DFT results

| formula | space group | method | result |
|---|---|---|---|
| Mg14ZnBi | P-6m2 | r2SCAN | number of electrons in occupied 3d states per Zn atom 10; centre of gravity of the occupied Zn 3d states with respect to the Fermi energy -7.35 eV; number of electrons in occupied 6s states per Bi atom 2.0; centre of gravity of the occupied Bi 6s states with respect to the Fermi energy -11.52 eV; number of electrons in occupied 6p states per Bi atom 4.7; centre of gravity of the occupied Bi 6p states with respect to the Fermi energy -3.42 eV |
| U2Os3Si5 | C2/c | r2SCAN | number of electrons in occupied 3p states per Si atom 2.6; centre of gravity of the occupied Si 3p states with respect to the Fermi energy -4.07 eV |
| Sc4AlSnN2 | P-6m2 | r2SCAN | number of electrons in occupied 3d states per Sc atom 1.7; centre of gravity of the occupied Sc 3d states with respect to the Fermi energy -2.45 eV; number of electrons in occupied 3p states per Al atom 2.4; centre of gravity of the occupied Al 3p states with respect to the Fermi energy -1.91 eV; number of electrons in occupied 5s states per Sn atom 1.5; centre of gravity of the occupied Sn 5s states with respect to the Fermi energy -7.48 eV |
| LaCoB | P4/nmm | r2SCAN+rVV10 | number of electrons in occupied 2p states per B atom 2.5; centre of gravity of the occupied B 2p states with respect to the Fermi energy -3.17 eV |
| Nb12ZnAl3 | Pmmm | r2SCAN | number of electrons in occupied 4d states per Nb atom 4.3; centre of gravity of the occupied Nb 4d states with respect to the Fermi energy -1.86 eV; number of electrons in occupied 3d states per Zn atom 9.9; centre of gravity of the occupied Zn 3d states with respect to the Fermi energy -7.10 eV; number of electrons in occupied 3p states per Al atom 2.2; centre of gravity of the occupied Al 3p states with respect to the Fermi energy -2.54 eV |
| Ba3CaZn8 | P3m1 | r2SCAN | number of electrons in occupied 5p states per Ba atom 6.0; centre of gravity of the occupied Ba 5p states with respect to the Fermi energy -13.93 eV; number of electrons in occupied 3d states per Zn atom 10; centre of gravity of the occupied Zn 3d states with respect to the Fermi energy -7.29 eV |
| ScCrPt4Ga2 | P4/mmm | r2SCAN | number of electrons in occupied 4s states per Ga atom 1.2; centre of gravity of the occupied Ga 4s states with respect to the Fermi energy -7.64 eV; number of electrons in occupied 4p states per Ga atom 2.4; centre of gravity of the occupied Ga 4p states with respect to the Fermi energy -4.39 eV |
| HfMoMn | Imma | r2SCAN | number of electrons in occupied 5d states per Hf atom 3.0; centre of gravity of the occupied Hf 5d states with respect to the Fermi energy -1.93 eV; number of electrons in occupied 4d states per Mo atom 5.4; centre of gravity of the occupied Mo 4d states with respect to the Fermi energy -2.42 eV; number of electrons in occupied 3d states per Mn atom 5.7; centre of gravity of the occupied Mn 3d states with respect to the Fermi energy -2.23 eV |
| TlCeAgS3 | Cmcm | r2SCAN+rVV10 | number of electrons in occupied 6s states per Tl atom 1.9; VBM-referenced center of mass of the occupied Tl 6s partial DOS -4.24 eV; number of electrons in occupied 6p states per Tl atom 0.9; number of electrons in occupied 4d states per Ag atom 9.7; VBM-referenced center of mass of the occupied Ag 4d partial DOS -3.91 eV; number of electrons in occupied 5d states per Ce atom 2.2 |
| WRh2Pt | Amm2 | r2SCAN | number of electrons in occupied 5d states per W atom 4.7; centre of gravity of the occupied W 5d states with respect to the Fermi energy -3.76 eV; number of electrons in occupied 4d states per Rh atom 8.2; centre of gravity of the occupied Rh 4d states with respect to the Fermi energy -3.35 eV; number of electrons in occupied 5d states per Pt atom 8.8; centre of gravity of the occupied Pt 5d states with respect to the Fermi energy -4.57 eV |
| KBiF6 | Ia-3 | r2SCAN | number of electrons in occupied 2p states per F atom 5.6; VBM-referenced center of mass of the occupied F 2p partial DOS -0.91 eV |
| Y5NiPb3 | P63/mcm | r2SCAN | number of electrons in occupied 6p states per Pb atom 3.2; centre of gravity of the occupied Pb 6p states with respect to the Fermi energy -2.16 eV |